DFT results

| Compound | Space group | Case | Functional | Remark | Result |
|---|---|---|---|---|---|
| Sr3ScP3 | P21/c | interstitial Sc | r2SCAN+rVV10 with HSE06 band edges | further charges may be stable | ZPL for capture of a valence-band hole (initial charge state +2) 1.27 eV; lattice relaxation energy for hole capture by the +2 charge state 0.22 eV; avg. phonon energy (h⁺ capture at q = +2) 35 meV; HR factor S, lower limit (h⁺ capture, charge state +2) 6.5; classical nonradiative hole-trapping barrier (defect charge +2 before capture) 1.23 eV; PL band maximum ħω_max for radiative capture of a VBM hole in charge state +2 1.05 eV |
| Rb2AgBi | Cmcm | - | r2SCAN+rVV10 | - | me* (DOS) 0.20 m₀; conduction band effective density of states Nc at room temperature 2.3e+18 cm^-3; spacing of the two lowest CBs 0.26 eV; hole mass 2.6 m₀; m*_DOS,h 7.5 m₀; hole effective density of states (Nv) at room temperature 5.1e+20 cm^-3 |
| La2Cu3AuGa4 | P-4m2 | - | DFT-r2SCAN | - | reflectivity for light of wavelength 450 nm 50 %; reflectivity for light of wavelength 550 nm 55 %; reflectivity for light of wavelength 633 nm 60 %; reflectivity for light of wavelength 650 nm 60 % |
| Sr2MnUO6 | P21/c | at 300 K | r2SCAN+U | - | force from third-order IFCs as % of that from second-order IFCs at classical thermal displacements 15; percentage contribution of four-phonon processes to the scattering of heat-carrying phonons 8; coherences' conductivity κC as a percentage of total lattice thermal conductivity 14 |
| La4CoAl | P21/m | - | DFT-r2SCAN | - | intraband plasma frequency 2.26 eV; square root of the mean-square Fermi velocity 2.43 ×10⁵ m/s; ρ0λ product 25.2 ×10⁻¹⁶ Ω m²; min. plasma freq. 1.90 eV; max. plasma freq. 2.56 eV; ρ × λ (best axis) 20.1 ×10⁻¹⁶ Ω m² |
| CsNdCdTe3 | Cmcm | - | DFT-HSE06 | 4f levels left out | theoretical energy gap 2.15 eV |
| DyMnGe | Pnma | - | DFT-r2SCAN | 4f moments left out | logarithmic volume derivative of the magnetic moment 0.58; bulk modulus under hydrostatic loading 82.2 GPa |
| BiAlTeO6 | P-31c | holes | r2SCAN with spin–orbit coupling | - | Seebeck coefficient (1e+18 cm⁻³ doping, 300 K) 498 uV/K; Seebeck coefficient (1e+19 cm⁻³ doping, 300 K) 303 uV/K; Seebeck coefficient (1e+20 cm⁻³ doping, 300 K) 129 uV/K; Seebeck coefficient (1e+21 cm⁻³ doping, 300 K) 59 uV/K |
| Tl3Dy3PaS8 | R-3m | - | DFT-HSE06 | 4f levels left out | theoretical energy gap 1.89 eV |
| TbNi(SO4)(OH)3 | Pnma | - | r2SCAN+U | - | K0 83 GPa |
| YRh3SiB | P-6m2 | - | DFT-r2SCAN | - | number of electrons in occupied 4d states per Y atom 1.9; mean energy of the filled yttrium 4d states measured from the Fermi level -2.85 eV; number of electrons in occupied 4d states per Rh atom 8.3; mean energy of the filled rhodium 4d states measured from the Fermi level -3.23 eV; number of electrons in occupied 3p states per Si atom 2.7; mean energy of the filled silicon 3p states measured from the Fermi level -4.45 eV |
| Y2MgCu2 | P4/mbm | - | DFT-r2SCAN | - | ρ(300 K) 46.0 uOhm cm |
| CrRh2 | I4/mmm | - | DFT-r2SCAN | - | average QTAIM charge of Cr 0.86 e; average QTAIM charge of Rh -0.43 e |
| Mg4Pd3Cu | R-3m | - | DFT-r2SCAN | - | real part of the relative permittivity at 633 nm -10; imaginary part of the dielectric constant at a wavelength of 633 nm 4.8 |
| HfZr2Pd4As4 | Pm | - | DFT-r2SCAN | - | K0 135 GPa |
| Ga2TiO5 | P21 | - | DFT-r2SCAN | - | formation energy per atom -2.51 eV/atom |
| ordered Mg0.5Cd0.5Se | P-4m2 | Mg vacancy (V(Mg)) | r2SCAN+rVV10 with HSE06 band edges | - | zero-phonon transition energy for electron capture by the q = -1 defect 0.95 eV; reorganisation energy λ for electron capture by a centre of charge -1 0.55 eV; mean phonon energy of the q → q − 1 electron-capture transition with q = -1 19 meV; lower limit on the Huang–Rhys factor for electron capture by a center of charge -1 28.6; classical electron capture barrier for charge state -1 0.07 eV |
| InSn4Bi | C2/m | - | DFT-r2SCAN | - | dNN(Sn–Sn) 3.13 angstrom; nearest-neighbour In–Sn distance 3.18 angstrom; nearest-neighbour Sn–Bi distance 3.31 angstrom |
| MgInF5 | C2/c | - | DFT-HSE06 | - | theoretical lowest direct bandgap 7.14 eV |
| MoP5O15 | P21/m | - | r2SCAN+U+rVV10 | - | average Bader volume per Mo atom 10.6 Å3; average Bader volume per P atom 2.9 Å3; average Bader volume per O atom 16.9 Å3 |
| ordered Rb0.75K0.25O2 | I-42m | - | r2SCAN shifted to the HSE06 gap | - | theoretical offset of the absorption onset above the band gap 0.05 eV; energy at which direct absorption first reaches 10 per micrometre 2.69 eV; optical absorption coefficient for vertical transitions at a wavelength of 589 nm 0.00 per μm; ideal PCE at 0.5 μm absorber thickness (direct transitions only) 7.2 % |
| SrAg2GaGe | Imm2 | - | DFT-r2SCAN | - | number of electrons in occupied 4d states per Ag atom 9.8; mean energy of the filled silver 4d states measured from the Fermi level -5.15 eV; number of electrons in occupied 4s states per Ga atom 1.4; mean energy of the filled gallium 4s states measured from the Fermi level -6.14 eV; number of electrons in occupied 4p states per Ga atom 2.5; mean energy of the filled gallium 4p states measured from the Fermi level -2.93 eV |
| Sr2Fe2O5 | Pbcm | - | r2SCAN+U | - | energy above the convex hull 0.0 meV/atom; mass per unit volume 4.98 g/cm^3 |
| Sr3Fe2OsO9 | P-3m1 | - | DFT-HSE06 | - | theoretical lowest direct bandgap 1.07 eV |
| PrPd2Ga(201) slab | Pnma | - | DFT-r2SCAN | - | electron work function 3.59 eV |
| α-quartz GeO2 | P3121 | N on O's site next to P on Ge's site | DFT-HSE06 | - | complex binding energy (> 0 is attractive) for neutral pair from neutral constituents 3.34 eV |
| HgBeTe2(101) slab | I-42d | terminated by a half layer of Te over Hg | r2SCAN+rVV10 | - | ESS − EV (filled surface states) 0.32 eV; direction-averaged surface stress (tensile positive) 0.0 N/m |
| Cs3Rb4KF8 | R-3m | - | DFT-r2SCAN | - | K quadrupolar coupling magnitude 1.15 MHz; highest K NQR frequency 0.577 MHz |
| BaTaNbO6 | Cm | - | RS-DDH | - | theoretical energy gap 6.03 eV |
| SrCaPd2Zn | Imm2 | - | DFT-r2SCAN | - | reflectivity for light of wavelength 450 nm 43 %; reflectivity for light of wavelength 550 nm 51 %; reflectivity for light of wavelength 633 nm 50 %; reflectivity for light of wavelength 650 nm 54 % |
| MnVO4 | Imma | - | r2SCAN+U shifted to the HSE06 gap | - | index of refraction along a at a wavelength of 589 nm 2.82; index of refraction along b at a wavelength of 589 nm 2.61; index of refraction along c at a wavelength of 589 nm 2.30 |
| ZnBeSe2 | P3m1 | at 300 K | DFT-r2SCAN | - | force from third-order IFCs as % of that from second-order IFCs at classical thermal displacements 18; percentage contribution of four-phonon processes to the scattering of heat-carrying phonons 10; coherences' conductivity κC as a percentage of total lattice thermal conductivity 0.00 |